At the PBE level, SrCuAl2Si (space group P4/nmm, tetragonal) shows a volume of the conventional unit cell (Z = 2) of 194.9 Å³ and a volume per atom of 19.49 Å³. At the PBEsol level, MgCuO2 (space group Amm2, orthorhombic) shows a volume of the conventional unit cell of 85.75 Å³ and a number of formula units Z of 2. At the SCAN level, NaCl-type lanthanum monoselenide shows a volume of the conventional unit cell (8 atoms) of 226.7 Å³. According to r2SCAN+rVV10, CsNb19Sb5Te4 (space group P4mm) has a volume of the conventional unit cell (Z = 1) of 725.3 Å³. At the PBEsol level, Au2CuZrTe4 (space group Fmm2, orthorhombic) shows a volume of the conventional unit cell (32 atoms) of 943.8 Å³. According to r2SCAN, Ti3O2 (space group R-3c, rhombohedral) has a volume of the conventional unit cell (hexagonal axes, 30 atoms) of 333.0 Å³ and a volume per atom of 11.10 Å³. According to r2SCAN+U+rVV10, cesium trichlorochromate(II) (space group Cc, monoclinic) has a volume of the conventional unit cell of 1066 Å³ and a number of formula units Z of 8. According to HSE06, KRbI2BrCl (space group P1) has a volume of the conventional unit cell of 519.9 Å³ and a number of atoms in the cell of 12. At the PET-OMat-S (machine-learned potential) level, cubic perovskite PbSnO3 (space group Pm-3m) shows a volume of the conventional unit cell of 70.30 Å³, a number of atoms in the cell of 5 and a volume per atom of 14.06 Å³. According to PET-OMat-S (machine-learned potential), Cs2MgPbTe4 (space group I-42m) has a volume of the conventional unit cell of 672.1 Å³, a number of atoms in the cell of 16 and a volume per atom of 42.01 Å³. According to r2SCAN+rVV10, GaTeCl (space group Cmc2_1, orthorhombic) has a volume of the conventional unit cell (12 atoms) of 344.8 Å³. According to mBEEF, WAs (space group Pnma, orthorhombic) has a volume of the conventional unit cell (Z = 4) of 125.5 Å³. At the r2SCAN level, Pm4Bi2O9 (space group Cm) shows a volume of the conventional unit cell of 514.2 Å³ and a number of formula units Z of 2. According to r2SCAN+U, rubidium trichloromanganate (space group P6_322, hexagonal) has a volume of the conventional unit cell of 327.9 Å³ and a number of formula units Z of 2. According to LDA, platinum (space group Fm-3m, cubic) has a volume of the conventional unit cell (4 atoms) of 59.39 Å³ and a volume per atom of 14.85 Å³. According to SevenNet-0 (machine-learned potential), 3C-metallic silver has a volume of the conventional unit cell of 72.37 Å³ and a number of atoms in the cell of 4. According to r2SCAN, Au2HgSiSSe3 (space group Cm, monoclinic) has a volume of the conventional unit cell (Z = 2) of 406.3 Å³. At the MACE-MPA-0 (machine-learned potential) level, Mg2Zn2SeTe3 (space group P-4m2) shows a volume of the conventional unit cell of 243.8 Å³ and a number of formula units Z of 1. At the rVV10 level, dichlorodioxomolybdenum(VI) (space group Pmc2_1, orthorhombic) shows a volume of the conventional unit cell of 242.6 Å³ and a number of atoms in the cell of 10. At the PBEsol level, Cs2Rb2Mg4Sb3As (space group I4mm) shows a volume of the conventional unit cell of 796.5 Å³ and a number of atoms in the cell of 24. At the PBEsol level, antifluorite disodium selenide shows a volume of the conventional unit cell (12 atoms) of 310.4 Å³ and a volume per atom of 25.87 Å³. At the r2SCAN level, Na3Br3(ClO2)2 (space group C2/m) shows a volume of the conventional unit cell of 511.9 Å³ and a number of atoms in the cell of 24. At the LDA level, Ta3AlC2 (space group P63/mmc) shows a volume of the conventional unit cell (12 atoms) of 153.5 Å³. At the PBE+D3(BJ) level, lithium aluminum ditelluride (space group Amm2, orthorhombic) shows a volume of the conventional unit cell of 201.4 Å³, a number of formula units Z of 2 and a volume per atom of 25.17 Å³.